DFT results

Within DFT-r2SCAN, Sc2NbPd9 (#123) is found to have an interband imaginary permittivity ε″ at 3 eV of 25 and an interband imaginary permittivity ε″ at 5 eV of 7.2.
Within MACE-MPA-0 (machine-learned potential), Pb2BeS3 (#71) is found to have a minimum optical phonon frequency ω_min at the Γ point (imaginary modes negative) of -280.6 1/cm.